DFT results

1. monoclinic SbP8 (C2/m, No. 12): r2SCAN+rVV10 volume of the conventional unit cell (144 atoms) 3076 Å³
2. tetragonal CuIr (P4/mmm, No. 123): PBEsol volume of the unit cell 25.82 Å³, number of atoms in the cell 2, volume per atom 12.91 Å³
3. cubic Cu2MgGe (Fm-3m, No. 225): PBEsol volume of the conventional unit cell 223.7 Å³, number of atoms in the cell 16, volume per atom 13.98 Å³
4. cubic Ti4Pd3SrO12 (Im-3, No. 204): HSE06 unit-cell volume 422.4 Å³, number of formula units Z 2, volume per atom 10.56 Å³
5. trigonal Bi2Mg2Ba (P-3m1, No. 164): LDA unit cell volume 162.8 Å³, number of atoms in the cell 5, volume per atom 32.57 Å³
6. simple cubic Sn: PBEsol volume of the unit cell 27.73 Å³, number of atoms in the cell 1
7. V2S3Se (Pm): r2SCAN+rVV10 unit cell volume 109.8 Å³, number of atoms in the cell 6
8. α-MoHg2O4: r²SCAN unit cell volume (Z = 4) 460.3 Å³
9. InGa3Sb4 (Pm): SG4 volume of the unit cell 238.7 Å³, number of formula units Z 1, volume per atom 29.84 Å³
10. hexagonal Cu2Ni3Y (P6/mmm, No. 191): r²SCAN unit cell volume 81.84 Å³, number of formula units Z 1
11. orthorhombic CrCs2Cl4 (Cmce, No. 64): r2SCAN+U cell volume (28 atoms) 908.9 Å³
12. rhombohedral InAgSeTe (R3m, No. 160): SG4 cell volume V (hexagonal axes) 358.7 Å³, number of atoms in the cell 12